Calculations on BaAl2Ge2 in I4/mmm with DFT (r2SCAN) yield an unscreened intraband plasma energy of 2.09 eV, a lowest principal unscreened plasma frequency of 1.86 eV, a lowest plasmon frequency of 12.19 eV, a solar absorptance α_s (opaque) of 58 %, a daylight transmission at 10 nm thickness of 26 % and a width of the photon-energy range with hyperbolic dispersion of 0.00 eV.

With DFT (r2SCAN), we obtain for tetragonal CrRh5Pt2 in I4/mmm, tetragonal an unscreened intraband plasma energy of 6.74 eV, a lowest principal unscreened plasma frequency of 6.09 eV, a −ε′/ε″ (633 nm) of 0.76, a solar absorptance α_s (opaque) of 22 %, a daylight transmission at 10 nm thickness of 11 % and a width of the photon-energy range with hyperbolic dispersion of 0.00 eV.

Calculations on tetragonal SrYPd2 in P4/mmm, tetragonal with DFT (r2SCAN) yield an unscreened intraband plasma energy of 5.00 eV, a lowest principal unscreened plasma frequency of 4.83 eV, a lowest plasmon frequency of 10.48 eV, a −ε′/ε″ (633 nm) of 0.48, a solar absorptance α_s (opaque) of 42 % and a daylight transmission at 10 nm thickness of 40 %.

With DFT (r2SCAN), we obtain for tetragonal Sr4Au2N in I4/mmm, tetragonal an unscreened intraband plasma energy of 2.70 eV, a lowest principal unscreened plasma frequency of 2.37 eV, a lowest plasmon frequency of 3.32 eV, a transparency bandwidth above the plasmon resonance of 0.00 eV, a −ε′/ε″ (633 nm) of 0.02 and a solar absorptance α_s (opaque) of 55 %.

With DFT (r2SCAN), we obtain for monoclinic Sr2Ir2Si in C2/c, monoclinic an unscreened intraband plasma energy of 2.32 eV, a lowest principal unscreened plasma frequency of 1.45 eV, a lowest plasmon frequency of 12.60 eV, a solar absorptance α_s (opaque) of 53 %, a daylight transmission at 10 nm thickness of 32 % and a width of the photon-energy range with hyperbolic dispersion of 0.00 eV.

Calculations on orthorhombic Ca2Ag in Pnma, orthorhombic with DFT (r2SCAN) yield an unscreened intraband plasma energy of 3.65 eV, a lowest principal unscreened plasma frequency of 3.51 eV, a lowest plasmon frequency of 4.05 eV, a transparency bandwidth above the plasmon resonance of 0.00 eV, a −ε′/ε″ (633 nm) of 1.8 and a solar absorptance α_s (opaque) of 24 %.

With DFT (r2SCAN), we obtain for tetragonal ScPdIn5 in P4/mmm, tetragonal an unscreened intraband plasma energy of 5.40 eV, a lowest principal unscreened plasma frequency of 3.92 eV, a lowest plasmon frequency of 11.85 eV, a −ε′/ε″ (633 nm) of 0.32, a solar absorptance α_s (opaque) of 34 % and a daylight transmission at 10 nm thickness of 17 %.

With DFT (r2SCAN), we obtain for Mg8Pt2Cu in C2/m an unscreened intraband plasma energy of 6.07 eV, a lowest principal unscreened plasma frequency of 5.47 eV, a lowest plasmon frequency of 12.31 eV, a −ε′/ε″ (633 nm) of 1.4, a solar absorptance α_s (opaque) of 22 % and a daylight transmission at 10 nm thickness of 29 %.

Calculations on LaMg11Ni in C2/m with DFT (r2SCAN) yield an unscreened intraband plasma energy of 3.75 eV, a lowest principal unscreened plasma frequency of 3.30 eV, a lowest plasmon frequency of 11.25 eV, a −ε′/ε″ (633 nm) of 0.93, a solar absorptance α_s (opaque) of 27 % and a daylight transmission at 10 nm thickness of 23 %.

With DFT (r2SCAN), we obtain for orthorhombic La2AgAu in Pmn2_1, orthorhombic an unscreened intraband plasma energy of 2.52 eV, a lowest principal unscreened plasma frequency of 2.31 eV, a lowest plasmon frequency of 11.05 eV, a −ε′/ε″ (633 nm) of 0.60, a solar absorptance α_s (opaque) of 39 % and a daylight transmission at 10 nm thickness of 39 %.

With r2SCAN+rVV10, we obtain for orthorhombic MgBi2 in Cmcm, orthorhombic an unscreened intraband plasma energy of 7.19 eV, a lowest principal unscreened plasma frequency of 5.13 eV, a lowest plasmon frequency of 12.90 eV, a −ε′/ε″ (633 nm) of 1.1, a solar absorptance α_s (opaque) of 23 % and a daylight transmission at 10 nm thickness of 22 %.

Calculations on hexagonal MgCu2Al in P6_3/mmc, hexagonal with DFT (r2SCAN) yield an unscreened intraband plasma energy of 7.32 eV, a lowest principal unscreened plasma frequency of 6.13 eV, a lowest plasmon frequency of 14.23 eV, a −ε′/ε″ (633 nm) of 0.15, a solar absorptance α_s (opaque) of 30 % and a daylight transmission at 10 nm thickness of 18 %.

With DFT (r2SCAN), we obtain for tetragonal Y2NiAl4Ge2 in I4/mmm, tetragonal an unscreened intraband plasma energy of 3.82 eV, a lowest principal unscreened plasma frequency of 1.88 eV, a lowest plasmon frequency of 15.77 eV, a solar absorptance α_s (opaque) of 48 %, a daylight transmission at 10 nm thickness of 25 % and a width of the photon-energy range with hyperbolic dispersion of 0.26 eV.

Calculations on tetragonal Y5ScAl4 in P4/mmm, tetragonal with DFT (r2SCAN) yield an unscreened intraband plasma energy of 2.71 eV, a lowest principal unscreened plasma frequency of 1.83 eV, a lowest plasmon frequency of 13.25 eV, a −ε′/ε″ (633 nm) of 0.07, a solar absorptance α_s (opaque) of 43 % and a daylight transmission at 10 nm thickness of 19 %.

With r2SCAN+rVV10, we obtain for orthorhombic SrBi5 in Cmmm, orthorhombic an unscreened intraband plasma energy of 5.15 eV, a lowest principal unscreened plasma frequency of 4.88 eV, a lowest plasmon frequency of 14.08 eV, a −ε′/ε″ (633 nm) of 0.56, a solar absorptance α_s (opaque) of 25 % and a daylight transmission at 10 nm thickness of 15 %.

Calculations on Au4Bi3Sb in Pm-3m with r2SCAN+rVV10 yield an unscreened intraband plasma energy of 9.28 eV, a lowest plasmon frequency of 9.44 eV, a −ε′/ε″ (633 nm) of 0.81, a solar absorptance α_s (opaque) of 17 %, a daylight transmission at 10 nm thickness of 13 % and an average imaginary part of the interband relative permittivity (800–2500 nm) of 26.

Calculations on monoclinic La4GaTeS2 in P2/m, monoclinic with r2SCAN+rVV10 yield an unscreened intraband plasma energy of 2.68 eV, a lowest principal unscreened plasma frequency of 2.38 eV, a lowest plasmon frequency of 11.11 eV, a −ε′/ε″ (633 nm) of 0.02, a solar absorptance α_s (opaque) of 56 % and a daylight transmission at 10 nm thickness of 56 %.

With DFT (r2SCAN), we obtain for hexagonal Y2Co2Te in P6_3/mmc, hexagonal an unscreened intraband plasma energy of 2.22 eV, a lowest principal unscreened plasma frequency of 0.36 eV, a lowest plasmon frequency of 14.55 eV, a solar absorptance α_s (opaque) of 56 %, a daylight transmission at 10 nm thickness of 31 % and a width of the photon-energy range with hyperbolic dispersion of 0.28 eV.

With r2SCAN+rVV10, we obtain for monoclinic Ba2MgIn2Sb4 in C2/m, monoclinic an unscreened intraband plasma energy of 3.74 eV, a lowest principal unscreened plasma frequency of 0.94 eV, a lowest plasmon frequency of 11.86 eV, a solar absorptance α_s (opaque) of 55 %, a daylight transmission at 10 nm thickness of 27 % and a width of the photon-energy range with hyperbolic dispersion of 0.76 eV.

Calculations on orthorhombic NdMg5Ni in Cmcm, orthorhombic with DFT (r2SCAN) yield an unscreened intraband plasma energy of 3.46 eV, a lowest principal unscreened plasma frequency of 2.42 eV, a lowest plasmon frequency of 11.75 eV, a −ε′/ε″ (633 nm) of 0.55, a solar absorptance α_s (opaque) of 30 % and a daylight transmission at 10 nm thickness of 21 %.

With DFT (r2SCAN), we obtain for tetragonal Ta3Zn4 in I4/mmm, tetragonal an unscreened intraband plasma energy of 5.21 eV, a lowest principal unscreened plasma frequency of 3.36 eV, a lowest plasmon frequency of 18.09 eV, a solar absorptance α_s (opaque) of 42 %, a daylight transmission at 10 nm thickness of 24 % and a width of the photon-energy range with hyperbolic dispersion of 0.00 eV.

Calculations on monoclinic La3Ru2Si4 in C2/m, monoclinic with DFT (r2SCAN) yield an unscreened intraband plasma energy of 2.69 eV, a lowest principal unscreened plasma frequency of 2.04 eV, a lowest plasmon frequency of 14.73 eV, a solar absorptance α_s (opaque) of 49 %, a daylight transmission at 10 nm thickness of 31 % and a width of the photon-energy range with hyperbolic dispersion of 0.00 eV.

With DFT (r2SCAN), we obtain for Rh6Al2B in Fm-3m an unscreened intraband plasma energy of 5.03 eV, a lowest plasmon frequency of 16.51 eV, a −ε′/ε″ (633 nm) of 0.04, a solar absorptance α_s (opaque) of 35 %, a daylight transmission at 10 nm thickness of 16 % and an average imaginary part of the interband relative permittivity (800–2500 nm) of 41.

Calculations on rhombohedral La2MnAl3 in R-3m, rhombohedral with DFT (r2SCAN) yield an unscreened intraband plasma energy of 3.77 eV, a lowest principal unscreened plasma frequency of 3.68 eV, a lowest plasmon frequency of 12.89 eV, a −ε′/ε″ (633 nm) of 0.25, a solar absorptance α_s (opaque) of 37 % and a daylight transmission at 10 nm thickness of 20 %.

Calculations on tetragonal Sr3Rh2O7 in I4/mmm, tetragonal with DFT (r2SCAN) yield an unscreened intraband plasma energy of 2.99 eV, a lowest principal unscreened plasma frequency of 0.29 eV, a solar absorptance α_s (opaque) of 68 %, a daylight transmission at 10 nm thickness of 60 %, a width of the photon-energy range with hyperbolic dispersion of 0.68 eV and an average imaginary part of the interband relative permittivity (800–2500 nm) of 1.2.

Calculations on PrTiGe in P4/nmm with DFT (r2SCAN) yield an unscreened intraband plasma energy of 1.64 eV, a lowest plasmon frequency of 14.80 eV, a solar absorptance α_s (opaque) of 52 %, a daylight transmission at 10 nm thickness of 26 % and an average imaginary part of the interband relative permittivity (800–2500 nm) of 24.

Calculations on Y3Cu4Si4 in Immm with DFT (r2SCAN) yield an unscreened intraband plasma energy of 3.13 eV, a lowest principal unscreened plasma frequency of 2.41 eV, a lowest plasmon frequency of 15.76 eV, a solar absorptance α_s (opaque) of 51 %, a daylight transmission at 10 nm thickness of 25 % and a width of the photon-energy range with hyperbolic dispersion of 0.00 eV.

Calculations on ZrNb in Pmmn with DFT (r2SCAN) yield an unscreened intraband plasma energy of 4.57 eV, a lowest principal unscreened plasma frequency of 3.66 eV, a lowest plasmon frequency of 12.45 eV, a −ε′/ε″ (633 nm) of 0.35, a solar absorptance α_s (opaque) of 34 % and a daylight transmission at 10 nm thickness of 23 %.

With DFT (r2SCAN), we obtain for tetragonal Ti3Fe2Ni in P4/mmm, tetragonal an unscreened intraband plasma energy of 4.80 eV, a lowest principal unscreened plasma frequency of 4.44 eV, a lowest plasmon frequency of 15.50 eV, a solar absorptance α_s (opaque) of 44 %, a daylight transmission at 10 nm thickness of 23 % and a width of the photon-energy range with hyperbolic dispersion of 0.00 eV.

Calculations on cubic TmCu4Ag in F-43m, cubic with DFT (r2SCAN) yield an unscreened intraband plasma energy of 4.05 eV, a lowest plasmon frequency of 10.24 eV, a −ε′/ε″ (633 nm) of 0.06, a solar absorptance α_s (opaque) of 35 %, a daylight transmission at 10 nm thickness of 25 % and an average imaginary part of the interband relative permittivity (800–2500 nm) of 36.

Calculations on orthorhombic TaPtCu in Imm2, orthorhombic with DFT (r2SCAN) yield an unscreened intraband plasma energy of 5.34 eV, a lowest principal unscreened plasma frequency of 3.28 eV, a lowest plasmon frequency of 13.98 eV, a solar absorptance α_s (opaque) of 44 %, a daylight transmission at 10 nm thickness of 25 % and a width of the photon-energy range with hyperbolic dispersion of 0.11 eV.

With DFT (r2SCAN), we obtain for orthorhombic Sr2NiZnGa2 in Ibam, orthorhombic an unscreened intraband plasma energy of 3.11 eV, a lowest principal unscreened plasma frequency of 2.15 eV, a lowest plasmon frequency of 11.41 eV, a −ε′/ε″ (633 nm) of 0.40, a solar absorptance α_s (opaque) of 42 % and a daylight transmission at 10 nm thickness of 35 %.